{"compound": "Cs5GdS4", "space_group": "Pmmn, No. 59", "method": "DFT-PBE", "unit cell volume (20 atoms) [Å³]": 920.8}
{"compound": "Y2V4Fe3C3", "space_group": "C2/c, No. 15", "method": "DFT (r2SCAN)", "conventional cell volume [Å³]": 635.0, "number of formula units Z": 4, "volume per atom [Å³]": 13.23}
{"compound": "HfSiS", "space_group": "P4/nmm, No. 129", "method": "DFT-PBEsol", "unit cell volume (6 atoms) [Å³]": 96.92}
{"compound": "NaFeS2", "space_group": "I-42d, No. 122", "method": "DFT (r2SCAN)", "unit cell volume (16 atoms) [Å³]": 365.9}
{"compound": "A-type yttrium sesquioxide", "space_group": "P-3m1, No. 164", "method": "LDA+U", "volume of the conventional unit cell (5 atoms) [Å³]": 64.52, "volume per atom [Å³]": 12.90}
{"compound": "Al5P2As3", "space_group": "Imm2, No. 44", "method": "DFT (r2SCAN)", "volume of the unit cell [Å³]": 438.2, "number of atoms in the cell": 20}
{"compound": "BaIr2B2", "space_group": "I4/mmm", "method": "DFT (r2SCAN)", "volume of the conventional unit cell (10 atoms) [Å³]": 177.7}
{"compound": "LiAg3", "space_group": "Pm-3m", "method": "vdW-DF-cx", "unit cell volume [Å³]": 65.09, "number of atoms in the cell": 4, "volume per atom [Å³]": 16.27}
{"compound": "Pt2CuZn", "space_group": "Pmmm, No. 47", "method": "hybrid DFT (HSE06)", "volume of the unit cell [Å³]": 55.68, "number of atoms in the cell": 4}
{"compound": "AgTlSnF6", "space_group": "P312, No. 149", "method": "optB88-vdW", "volume of the conventional unit cell (9 atoms) [Å³]": 175.5}
{"compound": "KNaC2N2", "space_group": "C2/c, No. 15", "method": "DFT (r2SCAN)", "cell volume [Å³]": 454.6, "number of atoms in the cell": 24}
{"compound": "wurtzite SiGe", "space_group": "P63mc", "method": "SevenNet-l3i5 (machine-learned potential)", "cell volume V [Å³]": 87.67, "number of formula units Z": 2}
{"compound": "LiInF4", "space_group": "Cmmm, No. 65", "method": "DFT-PBEsol", "volume of the unit cell (12 atoms) [Å³]": 146.1}
{"compound": "Zr3PtAl2N", "space_group": "Fd-3m", "method": "DFT-PBEsol", "conventional cell volume [Å³]": 1760, "number of formula units Z": 16}
{"compound": "CoPtNi2Si4", "space_group": "P21/m, No. 11", "method": "SevenNet-0 (machine-learned potential)", "unit cell volume [Å³]": 206.0, "number of atoms in the cell": 16}
{"compound": "GdRu2Si", "space_group": "Cmcm, No. 63", "method": "DFT (r2SCAN)", "volume of the unit cell [Å³]": 266.6, "number of atoms in the cell": 16}
{"compound": "Cs2(SH)Cl", "space_group": "P4/nmm, No. 129", "method": "r2SCAN+rVV10", "unit cell volume (Z = 2) [Å³]": 290.1}
{"compound": "scandium(III) nitride", "space_group": "R3m, No. 160", "method": "MACE-MPA-0 (machine-learned potential)", "volume of the unit cell (hexagonal axes) [Å³]": 437.2, "number of formula units Z": 15, "volume per atom [Å³]": 14.57}
{"compound": "Hf3Hg2B4", "space_group": "P-6m2", "method": "r2SCAN+rVV10", "volume of the conventional unit cell [Å³]": 124.6, "number of formula units Z": 1}
{"compound": "FeNi4", "space_group": "I4/m", "method": "DFT-PBEsol", "unit cell volume [Å³]": 105.4, "number of atoms in the cell": 10, "volume per atom [Å³]": 10.54}
{"compound": "IrGaO4", "space_group": "I41md", "method": "DFT-PBEsol", "conventional cell volume (24 atoms) [Å³]": 246.5}
{"compound": "TaTi3", "space_group": "Fm-3m, No. 225", "method": "MACE-MPA-0 (machine-learned potential)", "unit cell volume [Å³]": 275.0, "number of formula units Z": 4, "volume per atom [Å³]": 17.19}
{"compound": "MgSnZn2Te4", "space_group": "I-4", "method": "HSE12+SOC", "volume of the unit cell [Å³]": 542.6, "number of formula units Z": 2}
{"compound": "NbZr2SiO8", "space_group": "I-4, No. 82", "method": "DFT-PBEsol", "volume of the conventional unit cell [Å³]": 251.2, "number of formula units Z": 2}
{"compound": "mercury(II) sulfate", "space_group": "Pmn21, No. 31", "method": "BLYP", "unit-cell volume [Å³]": 185.6, "number of formula units Z": 2, "volume per atom [Å³]": 15.47}
{"compound": "Hg5S3Te2", "space_group": "R3m", "method": "DFT-PBEsol", "cell volume (hexagonal axes) [Å³]": 864.1, "number of atoms in the cell": 30, "volume per atom [Å³]": 28.80}
{"compound": "Ca5Ir3S9O3", "space_group": "P-62m, No. 189", "method": "DFT (r2SCAN)", "remark": "doubtful", "cell volume V (20 atoms) [Å³]": 400.8}
{"compound": "In2GaAlSb4", "space_group": "P3m1, No. 156", "method": "r2SCAN+D3(BJ)", "unit cell volume [Å³]": 253.4, "number of formula units Z": 1}
{"compound": "GeSiO4", "space_group": "C2, No. 5", "method": "DFT (LDA)", "unit-cell volume [Å³]": 342.5, "number of formula units Z": 4, "volume per atom [Å³]": 14.27}
{"compound": "Pt2SnVSe6", "space_group": "Pm", "method": "r2SCAN+rVV10", "volume of the unit cell (Z = 3) [Å³]": 649.8, "volume per atom [Å³]": 21.66}
{"compound": "Cs2Ni9In7Sb4", "space_group": "R-3m", "method": "r2SCAN+rVV10", "unit cell volume (hexagonal axes, Z = 3) [Å³]": 1393, "volume per atom [Å³]": 21.11}
{"compound": "Ti4Pt3PdSi8", "space_group": "Pm, No. 6", "method": "DFT-PBE", "volume of the unit cell [Å³]": 253.1, "number of formula units Z": 1}